Calculated properties

Formula; Symmetry; Theory; Remark; Result
Au9InSb2; P-3m1, No. 164; SOGGA11; -; "unit-cell volume 230.3 Å³; number of atoms in the cell 12; volume per atom 19.19 Å³"
Mg2N; P63mc; r2SCAN+rVV10; -; volume of the unit cell (6 atoms) 92.46 Å³
Nb; -; r²SCAN; -; "cell volume (2 atoms) 36.08 Å³; volume per atom 18.04 Å³"
In8La; I4/mmm, No. 139; r²SCAN; -; unit cell volume (Z = 2) 480.1 Å³
Al3N4Sc; Pm, No. 6; PET-MAD-S 1.6 (machine-learned potential); -; cell volume (8 atoms) 90.78 Å³
B2LaO6Sc; R-3, No. 148; r2SCAN+U; -; "cell volume V (hexagonal axes, Z = 3) 354.6 Å³; volume per atom 11.82 Å³"
Au2Bi2In; P6_3/mmc, No. 194; PET-OMat-S (machine-learned potential); -; unit cell volume (10 atoms) 271.3 Å³
ErPdSn; P-62m, No. 189; r²SCAN; -; unit-cell volume (9 atoms) 193.1 Å³
CsGa4PtSn2; P4/mmm, No. 123; r2SCAN+rVV10; -; "volume of the conventional unit cell 186.8 Å³; number of formula units Z 1"
AgLa; Pm-3m; PET-OMAD-S (machine-learned potential); -; "volume of the conventional unit cell 53.41 Å³; number of atoms in the cell 2"
GeC3; P-6m2; PBE+D3(BJ); doubtful; volume of the unit cell (4 atoms) 53.40 Å³
GeNa2O3; Cmc2_1, No. 36; PBE+D3; -; "unit cell volume 339.6 Å³; number of atoms in the cell 24"
AlGaInP3; P3m1, No. 156; GGA-PBE; -; volume of the unit cell (6 atoms) 136.1 Å³
CaS3; Aea2, No. 41; MACE-MPA-0 (machine-learned potential); doubtful: it relaxed to a cell whose proportions differ from the given one's by over 8%; "unit cell volume 374.8 Å³; number of atoms in the cell 16"
BSZr2; P6_3/mmc, No. 194; r²SCAN; -; "unit cell volume 132.2 Å³; number of atoms in the cell 8"
BaCaO6Zr2; Amm2, No. 38; revPBE; -; "unit cell volume 298.6 Å³; number of formula units Z 2; volume per atom 14.93 Å³"
Sb3SeTe2Y6; C2/m, No. 12; GGA-PBEsol; -; unit cell volume (24 atoms) 661.1 Å³
CoMgTaZn; F-43m, No. 216; r²SCAN; -; "unit-cell volume 224.8 Å³; number of atoms in the cell 16; volume per atom 14.05 Å³"
Ag4AuPd; C2/m, No. 12; PET-OMat-S (machine-learned potential); -; "unit-cell volume 207.8 Å³; number of atoms in the cell 12"
Cs2K2O4Os; C2/m, No. 12; HSE06; -; cell volume V (18 atoms) 403.8 Å³
V7Ni; I4/mmm; MACE-MPA-0 (machine-learned potential); -; cell volume (16 atoms) 208.6 Å³
GaAlSeS; P3m1; LDA; -; "volume of the conventional unit cell 89.06 Å³; number of formula units Z 1"
Ca4LaSbTe4; Immm, No. 71; GGA-PBEsol; -; cell volume V (Z = 2) 636.4 Å³
Ba4PtSBr2; P2/m; r2SCAN+rVV10; -; "cell volume V 283.9 Å³; number of formula units Z 1"